Calculated properties

DFT (LDA) predicts that AuPdTi in I4mm (uniaxially strained by -1% along [110]) has a density of electronic states g(E) within roughly 0.2 eV on either side of the Fermi level of 0.539 states/eV per atom, an average band velocity magnitude at E_F of 3.567 10⁵ m/s, an E(ε) − E(0) of 1.409 meV per atom and a uniaxial stress (+ tensile, − compressive) of -2.871 GPa. LDA+U gives LuNiSi in I41md (on the lattice of CeNiSi) a density of electronic states g(E) within roughly 0.2 eV on either side of the Fermi level of 0.684 states/eV per atom. DFT-r2SCAN predicts that Cu3CoTi4 in Pmm2 has a density of electronic states g(E) within roughly 0.2 eV on either side of the Fermi level of 0.772 states/eV per atom, a spin polarization ratio near the Fermi energy of 38.89 % and a largest local spin magnetic moment μ_spin of 0.661 μ_B. r²SCAN+SOC gives TiRuCN in Amm2 a density of electronic states g(E) within roughly 0.2 eV on either side of the Fermi level of 0.618 states/eV per atom. DFT-PBEsol gives AuPtLa2 in P4/mmm (remark: doubtful) a density of electronic states g(E) within roughly 0.2 eV on either side of the Fermi level of 0.999 states/eV per atom and an average band velocity magnitude at E_F of 4.157 10⁵ m/s. DFT (LDA) predicts that Cu8Ru in I4/mmm has a density of electronic states g(E) within roughly 0.2 eV on either side of the Fermi level of 0.677 states/eV per atom. rSCAN predicts that Ir4ZrMg3 in Im-3m has a density of electronic states g(E) within roughly 0.2 eV on either side of the Fermi level of 0.280 states/eV per atom. DFT-HSE06 gives Sn5GeSi3C in Cm a density of electronic states g(E) within roughly 0.2 eV on either side of the Fermi level of 0.027 states/eV per atom. DFT (LDA) predicts that W4C3 in R3m has a density of electronic states g(E) within roughly 0.2 eV on either side of the Fermi level of 0.471 states/eV per atom. DFT-HSE06 predicts that GaYSr in P4/nmm has a density of electronic states g(E) within roughly 0.2 eV on either side of the Fermi level of 0.240 states/eV per atom. GAM gives AlZr2O in P63/mmc a density of electronic states g(E) within roughly 0.2 eV on either side of the Fermi level of 0.578 states/eV per atom. WC predicts that Au2SmGe2 in I4/mmm has a density of electronic states g(E) within roughly 0.2 eV on either side of the Fermi level of 1.883 states/eV per atom, a spin polarization ratio near the Fermi energy of 83.91 % and a largest local spin magnetic moment μ_spin of 5.590 μ_B. DFT-HSE06 predicts that a Ga6Mg2Ba(100) slab in Immm (film thickness 6.5 Å) has a density of electronic states g(E) within roughly 0.2 eV on either side of the Fermi level of 0.440 states/eV per atom. DFT (LDA) predicts that AgF2 in Cmce (+1.5% biaxial strain in the (010) plane, other dimensions held) has a density of electronic states g(E) within roughly 0.2 eV on either side of the Fermi level of 0.555 states/eV per atom, an E(ε) − E(0) of 3.911 meV per atom and a ⟨σ_∥⟩ (tension positive) of 3.162 GPa. DFT-PBEsol gives SnCoCuAg in Pmmm (+3% shear deformation between [010] and [100]) a density of electronic states g(E) within roughly 0.2 eV on either side of the Fermi level of 0.641 states/eV per atom, an average band velocity magnitude at E_F of 3.658 10⁵ m/s, an E(ε) − E(0) of 3.729 meV per atom and a tangential stress of 2.772 GPa. DFT (LDA) predicts that niobium gallium carbide MAX phase (uniaxially strained by +1% along [0001]) has a density of electronic states g(E) within roughly 0.2 eV on either side of the Fermi level of 0.437 states/eV per atom. DFT-HSE06 predicts that Cu2LaBaGe2 in P4mm has a density of electronic states g(E) within roughly 0.2 eV on either side of the Fermi level of 0.345 states/eV per atom, a polycrystalline shear modulus in the Voigt-Reuss-Hill approximation of 26.74 GPa, a Hill Young's modulus E_H of 65.90 GPa, a single-crystal elastic constant C11 of 105.0 GPa, a single-crystal elastic constant C12 of 21.63 GPa and a single-crystal elastic constant C13 of 25.74 GPa. mBEEF gives RhNaBr6 in R-3 (remark: doubtful: the cells may be in different spin or electronic states, so their differences needn't come from the stated change) a density of electronic states g(E) within roughly 0.2 eV on either side of the Fermi level of 0.944 states/eV per atom. r²SCAN+SOC gives GaZn2Au in R3m a density of electronic states g(E) within roughly 0.2 eV on either side of the Fermi level of 0.282 states/eV per atom. SOGGA gives a Ni3V(001) slab in Pmmn (film thickness 8.7 Å) a density of electronic states g(E) within roughly 0.2 eV on either side of the Fermi level of 0.954 states/eV per atom. DFT-PBEsol predicts that BaIrNiGa in R3m has a density of electronic states g(E) within roughly 0.2 eV on either side of the Fermi level of 0.775 states/eV per atom, an average band velocity magnitude at E_F of 2.376 10⁵ m/s, a polycrystalline shear modulus in the Voigt-Reuss-Hill approximation of 20.83 GPa, a Hill Young's modulus E_H of 57.20 GPa, a single-crystal elastic constant C11 of 154.7 GPa and a single-crystal elastic constant C12 of 74.99 GPa. HISS gives a La2SrP(11-20) slab in R3m (film thickness 6.1 Å) a density of electronic states g(E) within roughly 0.2 eV on either side of the Fermi level of 1.062 states/eV per atom. r²SCAN+D3(BJ) gives ZrW2S5Te in P3m1 a density of electronic states g(E) within roughly 0.2 eV on either side of the Fermi level of 0.228 states/eV per atom. DFT-PBEsol predicts that A15 AuTa3 in Pm-3n (+1% (001) biaxial strain, out-of-plane dimension fixed) has a density of electronic states g(E) within roughly 0.2 eV on either side of the Fermi level of 1.484 states/eV per atom, an E(ε) − E(0) of 5.544 meV per atom and a ⟨σ_∥⟩ (tension positive) of 5.039 GPa.